{"compound": "Bi2GeLa4", "space_group": "I-42d", "method": "r²SCAN+rVV10", "log-log slope of magnetic moment versus volume": 3.39, "B [GPa]": 50.0}
{"compound": "InGa4Al", "space_group": "C2/m", "method": "r2SCAN", "Drude plasma energy ħΩ_p [eV]": 7.01, "root mean square (RMS) electron velocity on the Fermi surface [×10⁵ m/s]": 11.2, "ρλ [×10⁻¹⁶ Ω m²]": 11.9, "plasma frequency along the direction where it is lowest [eV]": 5.76, "maximum plasma frequency [eV]": 7.60, "ρ_0λ along the best axis [×10⁻¹⁶ Ω m²]": 10.2}
{"compound": "AuFeTe4", "space_group": "C2/m", "method": "r²SCAN+rVV10", "average volume per atom [Å³ per atom]": 25}
{"compound": "Si4Zr5", "space_group": "P6_3/mcm", "method": "HSE06", "density of electronic states g(E) within roughly 0.4 eV on either side of the Fermi level [states/eV per atom]": 0.379}
{"compound": "Ba2Sn", "space_group": "Pnma", "system": "chromium substituting for barium (Cr_Ba), 4c site (0.15, 0.25, 0.58), most favorable growth conditions for this defect", "method": "r²SCAN with HSE06 band edges", "remark": "further charges may be stable", "defect formation energy ΔH_D,q (q = +2, E_F = E_V) [eV]": 2.15, "defect formation energy ΔH_D,q (q = 0, E_F = E_V) [eV]": 1.84, "defect formation energy ΔH_D,q (q = -1, E_F = E_V) [eV]": 1.93, "defect formation energy ΔH_D,q (q = -2, E_F = E_V) [eV]": 2.77}
{"compound": "O12TeY6", "space_group": "R-3", "method": "r2SCAN", "average volume per atom [Å³ per atom]": 14}
{"compound": "In2La3Pd2RhSn", "space_group": "Amm2", "method": "r2SCAN", "DOS at E_F [per eV per atom]": 0.70}
{"compound": "Sr2ZrIrO6", "space_group": "I4/m", "method": "r2SCAN", "formation energy per atom [eV per atom]": -2.7}
{"compound": "AuBi2Sr", "system": "film, in (100) orientation,, about 7 Å thick, orientation given in the ordered crystal's axes, with europium in place of the outermost strontium", "method": "r2SCAN", "remark": "doubtful", "density of electronic states g(E) within roughly 0.2 eV on either side of the Fermi level [states/eV per atom]": 0.671}
{"compound": "PS2ScSe2", "space_group": "P-1", "method": "r²SCAN+rVV10", "formation energy per atom [eV per atom]": -1.0}
{"compound": "BaGa2Si2Sr2", "space_group": "Immm", "method": "r2SCAN", "average net Bader charge per Ba atom [e]": 1.17, "average net Bader charge per Sr atom [e]": 1.34, "average net Bader charge per Ga atom [e]": -0.51, "average net Bader charge per Si atom [e]": -1.41}
{"compound": "O19Ta6Te2", "space_group": "P6_3/m", "system": "tellurium interstitial (Te_i)", "method": "r²SCAN+rVV10 with HSE06 band edges", "remark": "further charges may be stable", "ZPL position for hole capture by a center of charge +3 [eV]": 2.27, "Franck–Condon shift for hole capture at charge +3 [eV]": 1.63, "mean phonon energy ħω for hole capture at q = +3 [meV]": 35, "crossing-point barrier for nonradiative multiphonon hole capture by the center in charge state +3 [eV]": 0.06}
{"compound": "Cd5SSeTe3", "space_group": "R3m", "method": "PBEsol", "formation energy per atom [eV per atom]": -0.4}
{"compound": "CoCu2Zr3", "space_group": "Cmmm", "method": "r2SCAN", "CIELAB lightness": 74, "CIELAB red-green coordinate a*": 0.00, "CIELAB b* (+ yellow, − blue)": 5, "metric chroma C*_ab": 5}
{"compound": "C10H13Cl3N4Ni", "space_group": "Cc", "method": "r²SCAN+rVV10", "principal component of the electric field gradient at the nickel site [×10²¹ V/m²]": 5.14, "Ni-site field-gradient asymmetry parameter": 0.38, "Ni NQCC (absolute value) [MHz]": 20.2, "maximum nickel nuclear quadrupole resonance (NQR) frequency [MHz]": 10.3}
{"compound": "Au2La2Pt", "space_group": "C2/m", "method": "r2SCAN", "elastic tensor component C44 [GPa]": 30.0, "elastic tensor component C55 [GPa]": 31.5, "elastic tensor component C66 [GPa]": 22.6, "elastic tensor component C15 [GPa]": 15.4, "elastic tensor component C25 [GPa]": 9.8, "elastic tensor component C35 [GPa]": 10.0}